Calculated properties

Th2ScH6 (P-3m1)
functional: r2SCAN+rVV10
cell volume V: 109.4 Å³
number of formula units Z: 1

Nb2FeZn (Cmmm)
functional: r²SCAN
volume of the unit cell (8 atoms): 119.7 Å³
volume per atom: 14.96 Å³

GeBi4Te7 (P-3m1)
functional: vdW-DF-cx
volume of the conventional unit cell (Z = 1): 394.0 Å³
volume per atom: 32.83 Å³

CaPt2Si (Cmcm)
functional: r²SCAN
unit-cell volume: 284.0 Å³
number of atoms in the cell: 16
volume per atom: 17.75 Å³

rock-salt LaP
functional: PBE
volume of the conventional unit cell (Z = 4): 222.9 Å³
volume per atom: 27.87 Å³

TaNb2V2 (Cmcm)
functional: HSE06
remark: doubtful: it relaxed to a cell whose proportions differ from the given one's by over 8%
unit-cell volume (20 atoms): 321.7 Å³

CaOsB2 (Pnma)
functional: r²SCAN
volume of the conventional unit cell (16 atoms): 197.1 Å³

Fe3VO6 (Cm)
functional: r2SCAN+U+rVV10
unit cell volume: 219.6 Å³
number of atoms in the cell: 20
volume per atom: 10.98 Å³

Ti2InAl (P4/mmm)
functional: AM05
unit cell volume: 68.36 Å³
number of formula units Z: 1

RhSbS (Pmn2_1)
functional: r²SCAN
cell volume V (Z = 2): 115.5 Å³

PaNb3O6 (R-3)
functional: r²SCAN
unit cell volume (hexagonal axes): 901.2 Å³
number of atoms in the cell: 60
volume per atom: 15.02 Å³

ScW5 (C2/m)
functional: HSE06
conventional cell volume (12 atoms): 197.0 Å³

K2PtI6 (P4/mnc)
functional: PET-OMAD-S (machine-learned potential)
volume of the conventional unit cell: 653.3 Å³
number of atoms in the cell: 18

Mo3Rh (Fm-3m)
functional: HSE06
cell volume: 240.5 Å³
number of atoms in the cell: 16
volume per atom: 15.03 Å³

LuCo3B2 (P6/mmm)
functional: HSE06
unit-cell volume (6 atoms): 65.40 Å³

K2Mg3AcF12 (R-3m)
functional: r²SCAN
unit cell volume (hexagonal axes, Z = 3): 778.1 Å³
volume per atom: 14.41 Å³